DFT results

Si grown at 800 °C and doped with Ga to 10^17.3 cm⁻³ by VASP (PBEsol) -> log₁₀ of the free-hole density nh in cm⁻³ 17.27
phosphorus-doped ZnTe with a dopant concentration of 10^18.82 cm⁻³, grown at 850 °C and anion share 0.55 by HSE (33% exact exchange) defect energies in mass action -> log₁₀ of the free-hole density nh in cm⁻³ 18.82, common logarithm of the compensating charge per cubic centimetre 14.33
Ge grown at 700 °C and doped with Ga to 10^20.3 cm⁻³ by HSE (25% exact exchange in Si, 33% in Ge) defect energies with mass action -> log₁₀ of the free-hole density nh in cm⁻³ 20.30
4H polytype of SiC containing 10^18.3 Al dopant atoms/cm³ after 2200 °C growth in a 10^−1 bar hydrogen ambient with anion share 1 followed by annealing at 1200 °C by our DFT code (r2SCAN) (remark: hydrogen from H2 or its compound with the anion, whichever gives it the lower chemical potential) -> log₁₀ of the free-hole density nh in cm⁻³ 17.67, common logarithm of the compensating charge per cubic centimetre 13.76, chemical potential excess over saturation -1.84 eV
GaSe, doped with 10^16.55 cm⁻³ Cd, grown at 900 °C with anion share 1 by our DFT code (r2SCAN) -> log₁₀ of the free-hole density nh in cm⁻³ 16.40, common logarithm of the compensating charge per cubic centimetre 14, log10 of the solid solubility limit in atoms/cm³ 18.03, chemical potential excess over saturation -0.418 eV
lithium-doped CdTe with a dopant concentration of 10^20.7 cm⁻³, grown at 1000 °C and anion share 0 by our DFT code (r2SCAN) -> log₁₀ of the free-hole density nh in cm⁻³ 18.31, common logarithm of the compensating charge per cubic centimetre 20.14, log10 of the solid solubility limit in atoms/cm³ 21.39, chemical potential excess over saturation -0.111 eV
crystal of GaP with magnesium doping of 10^18.4 per cm³, thermally annealed at 550 °C following 950 °C growth at anion share 0.5 under hydrogen at 10^−1 bar by HSE (33% exact exchange) defect energies in mass action -> log₁₀ of the free-hole density nh in cm⁻³ 18.29
BP with 40% BAs, doped with 10^16.8 cm⁻³ Ge, grown at 900 °C with anion share 0 and 10^−3 bar of hydrogen, annealed at 575 °C by VASP (PBEsol with hybrid band edges) -> log₁₀ of the free-hole density nh in cm⁻³ 16.73, log10 of the solid solubility limit in atoms/cm³ 17.61, chemical potential excess over saturation -0.289 eV
Zn/S co-doped GaAs (Zn: 10^20.52 cm⁻³, S: 10^17.3 cm⁻³, growth temperature: 1000 °C, anion share: 0.68) by our DFT code (r2SCAN) -> log₁₀ of the free-hole density nh in cm⁻³ 20.52, common logarithm of the compensating charge per cubic centimetre 17.08, log10 of the solid solubility limit in atoms/cm³ 20.82, chemical potential excess over saturation -0.225 eV
phosphorus-doped ZnTe with a dopant concentration of 10^18 cm⁻³, grown at 600 °C and anion share 0 by VASP (PBEsol with hybrid band edges) -> log₁₀ of the free-hole density nh in cm⁻³ 17.86, acceptor ionization energy 0.0447 eV, log10 of the solid solubility limit in atoms/cm³ 18.45, chemical potential excess over saturation -0.151 eV
SnS, doped with 10^18.5 cm⁻³ Na, grown at 300 °C with anion share 1 and 10^−2 bar of hydrogen, annealed at 250 °C by our DFT code (r2SCAN) (remark: hydrogen from H2 or its compound with the anion, whichever gives it the lower chemical potential) -> log₁₀ of the free-hole density nh in cm⁻³ 19.45, log10 of the solid solubility limit in atoms/cm³ 20.09, chemical potential excess over saturation -0.294 eV
crystal of AlSb with zinc doping of 10^17.5 per cm³, thermally annealed at 400 °C following 400 °C growth at anion share 0.66 under hydrogen at 10^−1 bar by VASP (PBEsol with hybrid band edges) -> log₁₀ of the free-hole density nh in cm⁻³ 17.43, common logarithm of the compensating charge per cubic centimetre 13.03, chemical potential excess over saturation -0.328 eV